Computed values

Formula, Symmetry, Theory, Remark, Result
RuW2Si3, P4mm, r2SCAN meta-GGA, -, cell volume (6 atoms) 81.84 Å³
CuPt6Hf, P4/mmm, r2SCAN meta-GGA, -, cell volume (Z = 1) 122.1 Å³
Cs2KNb3O9, P3m1, PET-OMat-S (machine-learned potential), -, cell volume (15 atoms) 228.5 Å³
FeNa2IO6, R3, r2SCAN meta-GGA, -, cell volume (hexagonal axes) 370.2 Å³; number of atoms in the cell 30; volume per atom 12.34 Å³
MgMn2(PO4)2F2, P1, r²SCAN+U, -, cell volume (15 atoms) 177.0 Å³
pekovite (SrSi2B2O8), -, r²SCAN+rVV10, -, cell volume 568.4 Å³; number of atoms in the cell 52
Ru2PoTe3, R-3, r²SCAN+rVV10, -, "cell volume (hexagonal axes, 36 atoms) 815.8 Å³"
NiAsS3, C2/m, rev-vdW-DF2, -, cell volume (20 atoms) 365.3 Å³
MgLi6O4, P4_2/nmc, r2SCAN meta-GGA, -, cell volume 195.4 Å³; number of formula units Z 2
CuMgSSe, Pmm2, PET-OMat-S (machine-learned potential), -, cell volume (Z = 1) 88.17 Å³; volume per atom 22.04 Å³
Al5Sn, C2/m, SevenNet-0 (machine-learned potential), doubtful: it relaxed to a cell whose proportions differ from the given one's by over 8%, cell volume (12 atoms) 223.3 Å³
GeGaPSe, P3m1, DFT-LDA, -, cell volume 87.42 Å³; number of atoms in the cell 4; volume per atom 21.86 Å³
Ta3Cu2PS4, P-6m2, DFT-LDA, -, cell volume (10 atoms) 153.9 Å³; volume per atom 15.39 Å³
TaS2Cl2, C2/m, r²SCAN+D4, -, cell volume 437.8 Å³; number of formula units Z 4; volume per atom 21.89 Å³
ZnLuTlTe3, Cmcm, r²SCAN+rVV10, -, cell volume 734.2 Å³; number of formula units Z 4
Sn2CaBaTe4, P2/m, r²SCAN+SOC, -, cell volume (8 atoms) 285.7 Å³; volume per atom 35.72 Å³